Calculated properties

Q: What does SevenNet-0 (machine-learned potential) give for CuLaTe2 [R-3m]?
A: The unit cell volume (hexagonal axes) is 342.3 Å³, the number of atoms in the cell is 12 and the volume per atom is 28.52 Å³.

Q: What does HSE06 give for Sr2TiO(AsO4)2 [P21/c]?
A: The unit cell volume is 739.8 Å³ and the number of atoms in the cell is 56.

Q: What does r²SCAN give for tongbaite (chrome carbide)?
A: The unit cell volume (20 atoms) is 178.2 Å³.

Q: What does r²SCAN give for barium zinc oxysulfide [Cmcm]?
A: The unit cell volume (Z = 4) is 312.8 Å³ and the volume per atom is 19.55 Å³.

Task: estimate the r²SCAN result for LiCaAl4 [R-3m].
Answer: unit cell volume (hexagonal axes, 36 atoms) 713.2 Å³

Task: estimate the r²SCAN result for MgRh4In3 [I4/mmm].
Answer: unit cell volume (Z = 2) 256.2 Å³

Task: estimate the PBE result for ordered PbS0.5Se0.5 [P3m1].
Answer: unit cell volume (4 atoms) 118.4 Å³

Task: estimate the PET-OMat-S (machine-learned potential) result for TaAg [P4/nmm].
Answer: unit cell volume (Z = 2) 72.16 Å³